Computed values

With r2SCAN shifted to the HSE06 gap, we obtain for Ag2H2P2O7 in Fddd a refractive index at 589 nm for light polarized along a of 1.71, an index of refraction for b-polarized light (589 nm) of 1.70 and a c-axis refractive index at 589 nm of 1.72.
Calculations on Y3BSe2 in Fddd, No. 70 with r²SCAN yield an electric field gradient Vzz at B of 0.04 ×10²¹ V/m².
With r2SCAN shifted to the HSE06 gap, we obtain for KRbHF in R3m, No. 160 a refractive index in the long-wavelength limit of 1.51, an ε_inf of 2.28, a real part of the complex refractive index at 589 nm of 1.53, a Δn(λ → ∞) of 0.000, a double refraction for 589 nm light of 0.000 and an Abbe number Vd of 31.
Calculations on PtK2 in Fm-3m, No. 225 with r²SCAN yield a hull distance of 139 meV atom⁻¹, a cohesive energy Ec of 2.49 eV/atom, a mass per unit volume of 4.22 g cm⁻³ and a formation energy with SOC of 0.045 eV/atom.
Calculations on Bi2Hg4Rb3 in C2/m, No. 12 with r2SCAN+rVV10 yield a volume of 36.5 Å^3/atom.
Calculations on Sn3Ge5Si4 in Pm, No. 6 with GGA-PBEsol yield a mean density of states in a window of roughly ±0.4 eV centred on EF of 0.090 states/eV per atom, a Hill-averaged shear modulus GH of 40.66 GPa, a Young's modulus E in the Hill approximation of 101.0 GPa, a polycrystalline Poisson's ratio ν (Hill average) of 0.242 and a theoretical Vickers hardness (Hv, empirical model) of 6.140 GPa.
Calculations on BeIr5Mg2B2 in P4/mbm, No. 127 with r²SCAN yield an electric field gradient Vzz at Mg of -0.67 ×10²¹ V/m², a Mg-site field-gradient asymmetry parameter of 0.39, an absolute value of eQV_zz/h at the magnesium nucleus of 3.24 MHz, a highest ν_NQR(Mg) of 0.947 MHz, an electric field gradient Vzz at Be of 0.12 ×10²¹ V/m² and a Be-site field-gradient asymmetry parameter of 0.00.
Calculations on electrons as charge carriers in WCaON2 in P1, No. 1 with HSE06 with spin–orbit coupling yield a peak relaxation-time-normalized power factor at 300 K with S at least 100 μV K⁻¹ in absolute value of 9.2 ×10¹⁰ W/(m K² s).
With r²SCAN, we obtain for Ru6ZrHf5 in Cmmm, No. 65 a Hf 5d PDOS at EF (states/eV/Hf atom) of 0.15, a Zr 4d PDOS at EF (states/eV/Zr atom) of 0.18 and a Ru 4d PDOS at EF (states/eV/Ru atom) of 0.11.
With HSE12s+SOC, we obtain for Sn8SSe3Te4 in R-3m (on the lattice of Pb8SSe3Te4) (remark: doubtful: the gap is so narrow that the bands may be crossed or inverted) a calculated bandgap energy of 0.04 eV.
With r²SCAN, we obtain for HoMgSn in I4/mmm a wavelength of the dip in reflectivity of 690 nm and a reflectivity at the dip of 43 %.
Calculations on CsK2YbP2O8 in P-3m1, No. 164 with r2SCAN and HSE06 yield a highest polar LO phonon frequency of 1165 cm-1.